{"formula": "α-quartz GeO2", "xc": "rigid-ion Morse (force field)", "unit cell volume (9 atoms) [Å³]": 149.6}
{"formula": "cubic Cs1 F6 Fr1 Pb2", "sg": "Fm-3m, cubic", "xc": "HSE06", "unit cell volume (Z = 4) [Å³]": 928.2}
{"formula": "Na6VBr6Cl2", "sg": "Fm-3m", "xc": "r2SCAN+U+rVV10", "volume of the unit cell [Å³]": 1524, "number of atoms in the cell": 60}
{"formula": "orthorhombic In1 N2 Sc1", "sg": "Pmc21, orthorhombic", "xc": "PET-OMAD-S (machine-learned potential)", "conventional cell volume [Å³]": 118.3, "number of formula units Z": 2}
{"formula": "trigonal ordered Cd0.2Zn0.8S", "sg": "P3m1, trigonal", "xc": "HSE06+D3", "conventional cell volume [Å³]": 404.4, "number of atoms in the cell": 20, "volume per atom [Å³]": 20.22}
{"formula": "Er2MgSe4 spinel", "xc": "r2SCAN+rVV10", "volume of the unit cell (56 atoms) [Å³]": 1515}
{"formula": "rhombohedral Al2 Bi1 O6 Sc1", "sg": "R3, rhombohedral", "xc": "vdW-DF2", "conventional cell volume (hexagonal axes, 30 atoms) [Å³]": 342.7}
{"formula": "rhombohedral B2 In1 S6 Sc1", "sg": "R-3, rhombohedral", "xc": "PBEsol", "volume of the unit cell (hexagonal axes, Z = 3) [Å³]": 569.0}